r²SCAN, intrinsic part, bands filled at 300 K predicts that Hf2Se [P63/mmc] has an unconventional spin Hall conductivity (r²SCAN, spin polarisation along the spin flow) of 49 ħ/e S/cm and a σ_SH (r2SCAN) of -70 ħ/e S/cm.